Simulation summary

## KTlSnF₆ [No. 163]
DFT (r2SCAN) results
hole mass (in the ab plane): 2.0 m_e
hole mass (along c): 2.5 m_e

## Ti₂Ni₂AlSb [No. 122]
DFT (r2SCAN) results
hole mass (in the ab plane): 2.2 m_e
hole mass (along c): 2.5 m_e

## RhSiTe₃ [No. 148]
r2SCAN+rVV10 results
hole mass (in the ab plane): 1.6 m_e
hole mass (along c): 1.0 m_e

## Cs₂NaAs₇ [No. 14]
r2SCAN+rVV10 results
hole mass (at 21° from c): 0.85 m_e
hole mass (along b): 1.6 m_e
hole mass (at 20° from [10−1]): 2.4 m_e

## Cs₃Sr(AsO₄)₂ [No. 12]
DFT (r2SCAN) results
hole mass (at 19° from [101]): 3.6 m_e
hole mass (at 2° from [10−1]): 12 m_e
hole mass (along b): 15 m_e

## Sr4BiO7 [P21]
DFT (r2SCAN) results
hole mass (at 6° from [101]): 3.2 m_e
hole mass (along b): 4.1 m_e
hole mass (at 9° from [10−1]): 16 m_e

## Rb2Zn5As4 [Cmcm]
DFT (r2SCAN) results
hole mass (along a): 0.26 m_e
hole mass (along c): 0.81 m_e
hole mass (along b): 0.93 m_e

## Ag₅ScF₈ [No. 82]
DFT (r2SCAN) results
hole mass (in the ab plane): 3.2 m_e

## Ba₂Sr₃As₄ [No. 14]
r2SCAN+rVV10 results
hole mass (at 28° from a): 1.2 m_e
hole mass (along b): 2.2 m_e
hole mass (at 28° from the normal to the ab plane): 2.3 m_e

## Cs₂NaLi₂I₅ [No. 12]
r2SCAN+rVV10 results
hole mass (at 8° from c): 0.67 m_e
hole mass (along b): 3.6 m_e
hole mass (at 8° from the normal to the bc plane): 3.7 m_e

## CsAgDyCl₅ [No. 15]
r2SCAN+rVV10 results
hole mass (at 5° from the normal to the bc plane): 1.7 m_e
hole mass (along b): 2.6 m_e
hole mass (at 5° from c): 4.1 m_e

## BiCd3GaO6 [R3m]
DFT (r2SCAN) results
hole mass (in the ab plane): 1.4 m_e